First-principles data

With r2SCAN, we obtain for Cr2FeC2 in Cmcm, orthorhombic a zz component of the Cr electric-field-gradient tensor in its principal axis system of 2.82 ×10²¹ V/m², a ηQ(Cr) of 0.24, a Cr quadrupolar coupling magnitude of 10.2 MHz, a highest ν_NQR(Cr) of 5.17 MHz, a zz component of the Fe electric-field-gradient tensor in its principal axis system of -2.01 ×10²¹ V/m² and a ηQ(Fe) of 0.01. Calculations on Cs2NaMnH6 in P-3m1 (+3% biaxial strain in the (0001) plane, other dimensions held) with B1WC yield a maximum site-projected spin moment of 2.106 μ_B. With r2SCAN+rVV10, we obtain for the (213) surface of Li2HgTe2 in I-42d a specific surface energy of 0.26 J/m2. With HSE06 + SOC, we obtain for n-type carriers in BaAu2GeTe4 in I222, orthorhombic a maximum power factor divided by relaxation time at 300 K of 2.8 ×10¹⁰ W/(m K² s), a maximum power factor divided by relaxation time at 600 K of 5.8 ×10¹⁰ W/(m K² s) and a maximum power factor divided by relaxation time at 900 K of 11 ×10¹⁰ W/(m K² s). With r2SCAN, we obtain for downeyite (SeO2) a mass density of 4.05 g/cm^3, a formation energy ΔEcp relative to the most competing phases of -206 meV atom⁻¹ and a cohesive energy of 3.44 eV per atom. In the lab, SeO2 (P42/mbc) shows a density of 4.161 g/cm³ (selenolite, tetragonal, 299 K, X-ray diffraction). With rVV10, we obtain for HfSn2Se6 in C2/m, monoclinic (remark: without LO-TO splitting) a highest-frequency Γ mode without LO–TO splitting of 216 cm⁻¹. With r2SCAN, we obtain for ScGa7N8 in Cm, monoclinic an ωLO,max of 740 cm⁻¹. With r2SCAN+rVV10, we obtain for Rb3Mg2US6 in C2/m a number of 4p electrons per rubidium atom in filled states of 6.0, a VBM-referenced center of mass of the occupied Rb 4p partial DOS of -10.79 eV, a number of 6d electrons per uranium atom in filled states of 2.6, a number of 5f electrons per uranium atom in filled states of 2.8, a VBM-referenced center of mass of the occupied U 5f partial DOS of -0.82 eV and a number of 3p electrons per sulfur atom in filled states of 5.0.